Simulation summary

| formula | method | index of refraction calculated with HSE06 | birefringence at the HSE06 level |
|---|---|---|---|
| weberite-type Na₂Te₂O₇ | HSE06, on the structure from r2SCANh, of the electrons alone, at long wavelengths | 1.817 | 0.058 |